DFT results

We ran r2SCAN+D3(BJ) on Hf2 S6 Sn1 (No. 12) and found that its harmonic mean of the directional hole effective masses is 0.940 m_0.

When Hg1 Mg1 Te3 Zn1 (No. 44) (+1.8% shear strain between [010] and [001]) is calculated with vdW-DF-C09, the harmonic mean of the directional hole effective masses is 0.194 m_0.

We ran DFT-HSE06 on Mo1 O12 W3 (No. 1) (remark: doubtful) and found that its harmonic mean of the directional hole effective masses is 1.639 m_0.

When O3 Ti1 Zn1 (No. 140) is calculated with DFT-HSE06 (remark: doubtful), the harmonic mean of the directional hole effective masses is 0.648 m_0.

When Al2 Cd2 Se1 Te4 (No. 164) is calculated with r2SCAN+D3(BJ), the harmonic mean of the directional hole effective masses is 0.569 m_0.

We ran DFT-PBEsol on Cd1 Mg1 S2 Se2 Zn2 (No. 5) and found that its harmonic mean of the directional hole effective masses is 0.360 m_0, its shear modulus (VRH average) is 22.19 GPa, its VRH Young's modulus is 59.47 GPa, its maximum zone-centre phonon frequency ω<sub>max</sub> of the modelled cell is 352.5 cm-1, its ΔH<sub>mix</sub> relative to MgCdZn<sub>2</sub>Se<sub>4</sub> (I-42m) and MgCdZn<sub>2</sub>S<sub>4</sub> (I-42m) is 3.867 meV per atom and its VRH Poisson's ratio is 0.340.

When C<sub>16</sub>H<sub>12</sub>N<sub>2</sub>O<sub>8</sub>PtS<sub>4</sub> (No. 2) (at 6 GPa) is calculated with DFT (LDA) (remark: doubtful), the harmonic mean of the directional hole effective masses is 5.911 m_0.

We ran rMS-RPBEl on Ag1 Al2 Cu1 S3 Te1 (No. 8) (remark: doubtful) and found that its harmonic mean of the directional hole effective masses is 0.640 m_0.

We ran DFT-r2SCAN on Br3 K2 Na1 (No. 139) and found that its harmonic mean of the directional hole effective masses is 1.501 m_0.

We ran DFT-r2SCAN on Ca6 Se3 Te2 (No. 12) (remark: doubtful) and found that its harmonic mean of the directional hole effective masses is 1.605 m_0.

We ran DFT-r2SCAN on Na2AuGaF6 (C2/m) (remark: doubtful) and found that its harmonic mean of the directional hole effective masses is 4.990 m_0.

When Y2Se2Te (Immm) is calculated with DFT (LDA), the harmonic mean of the directional hole effective masses is 0.287 m_0, the shear modulus (VRH average) is 26.24 GPa, the VRH Young's modulus is 66.08 GPa, the VRH Poisson's ratio is 0.259 and the v<sub>L</sub> (polycrystal) is 3.942 km s⁻¹.

When C<sub>4</sub>H<sub>9</sub>N<sub>7</sub> (No. 11) (at 8 GPa) is calculated with rVV10 (remark: doubtful), the harmonic mean of the directional hole effective masses is 4.373 m_0.

We ran DFT-PBEsol on Sr2CuGaO3S (P4/nmm) (+1.8% shear strain between [001] and [110]) and found that its harmonic mean of the directional hole effective masses is 0.851 m_0, its E<sub>strained</sub> − E<sub>unstrained</sub> is 0.866 meV per atom and its shear stress is 1.065 GPa.

When O8 Sn1 Ti3 (No. 3) (+0.75% uniaxial strain along [100]) is calculated with DFT-PBEsol, the harmonic mean of the directional hole effective masses is 2.025 m_0, the E<sub>strained</sub> − E<sub>unstrained</sub> is 0.293 meV per atom and the stress along the uniaxial loading direction (positive for tension) is 1.351 GPa.

When LaLuTa2O8 (C2) is calculated with DFT-r2SCAN, the harmonic mean of the directional hole effective masses is 1.919 m_0, the maximum zone-centre phonon frequency ω<sub>max</sub> of the modelled cell is 815.2 cm-1 and the ΔH<sub>mix</sub> relative to LuTaO<sub>4</sub> (C2/c) and LaTaO<sub>4</sub> (C2/c) is 23.39 meV per atom.